Calculated properties

- InCuS2 (space group Ama2, orthorhombic): DFT-PBEsol unit-cell volume (Z = 8) 664.6 Å³
- Pb2TlPt2PdCe3 (space group Amm2, orthorhombic): DFT-r2SCAN unit-cell volume (18 atoms) 434.7 Å³
- Ni7Ca3SiGe (space group R3m, rhombohedral): PET-OMat-S (machine-learned potential) cell volume (hexagonal axes, 36 atoms) 545.1 Å³, volume per atom 15.14 Å³
- LaCr2Si2C (space group P4/mmm): DFT (LDA) unit-cell volume 83.26 Å³, number of formula units Z 1